First-principles data

When ScRhCu2 [I4/mmm] is calculated with DFT (r2SCAN), the unit cell volume is 111.4 Å³ and the number of formula units Z is 2.
When YScO2 [R-3m] is calculated with hybrid DFT (HSE06), the unit cell volume (hexagonal axes, 12 atoms) is 199.7 Å³.